First-principles data

Compound  Space group  Functional  Cu–Al nearest-neighbor distance [Å]  Pd–Al nearest-neighbor distance [Å]  Hf–Pd nearest-neighbor distance [Å]
hexagonal Hf₃Pd₂CuAl₃  P6̄2m  r2SCAN meta-GGA  2.49  2.70  2.79